Simulation summary

PBEsol gives Y6Ir3CoNi2Zn3 (space group Imm2) a unit-cell volume (Z = 2) of 559.0 Å³.

PBEsol predicts that LiIn5Te8 (space group C2) has a unit-cell volume (Z = 2) of 954.1 Å³.

r²SCANh predicts that CuSe3Br (space group Pmna) has a unit-cell volume (20 atoms) of 524.4 Å³.

r²SCAN+rVV10 predicts that Y2TaTe5 (space group P-1) has a unit-cell volume of 2058 Å³ and a number of formula units Z of 8.

r2SCAN predicts that BaLa2CoS5 (space group I4/mcm) has a unit-cell volume (Z = 4) of 867.2 Å³ and a volume per atom of 24.09 Å³.

r²SCAN+rVV10 gives rock-salt HgTe (space group Fm-3m) a unit-cell volume of 220.9 Å³ and a number of atoms in the cell of 8.

r2SCAN gives ZnZrN2 (space group P63mc) a unit-cell volume (Z = 2) of 98.32 Å³.

r2SCAN predicts that MnPaO5 (space group C2/c) has a unit-cell volume of 356.2 Å³ and a number of formula units Z of 4.

r²SCAN+rVV10 gives (SF6)7(TeF6) (space group Im-3m) a unit-cell volume of 1576 Å³ and a number of formula units Z of 2.

PBEsol gives BaLaNi2As2 (space group P-3m1) a unit-cell volume of 128.8 Å³ and a number of atoms in the cell of 6.

r2SCAN predicts that SnSi7Ge3C5 (space group Cm) has a unit-cell volume of 464.9 Å³ and a number of formula units Z of 2.

r2SCAN predicts that ordered In0.2Ga0.8Sb (space group Imm2) has a unit-cell volume (20 atoms) of 600.6 Å³ and a volume per atom of 30.03 Å³.